{"compound": "double perovskite Ba2ScSbO6", "system": "Sc_Sb defect", "method": "DD-RSH-CAM", "(1-/2-) CTL above the VBM [eV]": 1.93, "(1-/2-) CTL below the CBM [eV]": 4.92}